Crystal & Symmetry & Theory & Result \\
\hline
Mn4NbN4 & P-42m & DFT (r2SCAN) & volumetric mass density 5.35 g/cm³; atomization energy per atom 4.79 eV per atom; electronic density of states at the Fermi level N(E$_F$) 0.243 per eV per atom \\
LaY2AlC & P4/mmm & DFT (r2SCAN) & volumetric mass density 4.698 g/cm³; ⟨d$_{NN}$⟩ 2.694 Å; average distance d$_{avg}$ from Y to the 2 nearest atoms 2.466 Å; average distance d$_{avg}$ from La to the 2 nearest atoms 2.584 Å \\